First-principles data

ordered Ga1.5Al0.5NAs in Cm, (010) slab, 8.9 Å thin film; LDA; surface ionization energy 4.78 eV
NaMg2InSe4 in I-42m, (100) slab, 6.2 Å thin film; PBEsol+D3; surface ionization energy 5.22 eV